DFT results

Task: estimate the r2SCAN+rVV10 result for trigonal Ca2Ga2O2Se3 (space group P-3m1) (for T = 300 K).
Answer: median speed of the phonons responsible for heat conduction along the easiest heat-flow direction 2.0 km/s and median lifetime of phonons carrying heat along the best-conducting direction 21 ps